Simulation summary

Compound; Symmetry; Theory; Result
SnAs2O5; Pbcn; r2SCAN; "unit cell volume 443.2 Å³; number of formula units Z 4; volume per atom 13.85 Å³"
MnPd6Au12; R-3; r2SCAN; volume of the unit cell (hexagonal axes, Z = 3) 969.0 Å³
ScAgI4; P2/m; r2SCAN+rVV10; cell volume (Z = 1) 210.7 Å³
LaPd2Bi2; P21/m; r2SCAN+rVV10; cell volume V (Z = 2) 245.0 Å³